Computed values

compound  space group  system  method  isomer shift against CaSnO3 or SnO2 (Sn) [mm/s]  quadrupole splitting (Sn) [mm/s]  field gradient Vzz (Sn) [×10²¹ V/m²]  field gradient's asymmetry (Sn)
ordered ZnSn0.5Ge0.5N2  Pmn2_1  119Sn Mössbauer spectrum  DFT-r2SCAN  0.97  -0.36  4.17  0.46
C20H20S4Sn  I-4  119Sn Mössbauer spectrum  r2SCAN+rVV10  1.04  0.27  -3.26  0.00
SnVF4  Cmmm  119Sn Mössbauer spectrum  DFT-r2SCAN  4.54  0.11  -1.21  0.91
Sr4RhSn  C2/c  119Sn Mössbauer spectrum  DFT-r2SCAN  1.96  -1.20  14.4  0.16
ordered Li2Sn0.5Ge0.5O3  C2  119Sn Mössbauer spectrum  DFT-r2SCAN  0.19  -0.36  4.35  0.16
GdCuSnTe3  Cmcm  119Sn Mössbauer spectrum  r2SCAN+rVV10  3.73  0.42  -4.80  0.55
SnBr4  P21/c  119Sn Mössbauer spectrum  r2SCAN+rVV10  1.23  0.06  -0.61  0.85
Cs2Np2SnSe6  C2/m  119Sn Mössbauer spectrum  r2SCAN+rVV10  3.83  0.13  -1.54  0.39